Ba2Pt4CuIn3 (P-4m2) was studied in r2SCAN meta-GGA, where its ρλ figure of merit along the worst transport axis equals 33.0 ×10⁻¹⁶ Ω m². Mg14MnO16Zn (Pmmm, No. 47) was studied in r2SCAN+U, where its electron DOS effective mass equals 0.37 m_0, its effective density of states for electrons at room temperature equals 5.6e+18 cm⁻³, its energy of the next same-spin conduction band above the lowest conduction band equals 1.35 eV, its hole eff. mass equals 4.4 m_0, its density of states effective mass of holes equals 5.1 m_0 and its effective density of states in the valence band at room temperature equals 2.9e+20 cm⁻³. CaNa2S4Zn2 (C2/m, No. 12) was studied in r2SCAN+SOC, where its VB spin splitting equals 0.00 meV, its k-linear spin-splitting coefficient of the valence band equals 0.00 eV Å, its CB spin splitting equals 0.00 meV and its linear spin-splitting coefficient of the conduction band equals 0.00 eV Å. Within r2SCAN with HSE06 band edges, Ag on Zr's site in monoclinic ZrO2 (P21/c) is found to have a number of unpaired spins in charge state +1 of 0.00, a number of unpaired spins in charge state 0 of 1, a number of unpaired spins in charge state -1 of 0.00, a number of unpaired spins in charge state -2 of 1 and a number of unpaired spins in charge state -3 of 0.00. KVO2(SO4)·3H2O (P21) was studied in r2SCAN meta-GGA, where its elastic tensor component C11 equals 146 GPa, its elastic tensor component C12 equals 12.9 GPa, its elastic tensor component C13 equals 25.6 GPa, its elastic tensor component C22 equals 43.4 GPa, its elastic tensor component C23 equals 18.6 GPa and its elastic tensor component C33 equals 46.3 GPa. Within r2SCAN meta-GGA, Mn4FeGa (C2/m) is found to have an elastic tensor component C46 of -4.7 GPa. AgP2S6V (P2/c, No. 13) was studied in r2SCAN+rVV10, where its mean onsite force constant of the silver atoms equals 23 N/m, its mean onsite force constant of the vanadium atoms equals 145 N/m, its mean onsite force constant of the phosphorus atoms equals 366 N/m and its mean onsite force constant of the sulfur atoms equals 156 N/m. Br8InPu2Rb (P2/m, No. 10) was studied in HSE06 hybrid DFT, where its calculated smallest direct gap equals 2.62 eV.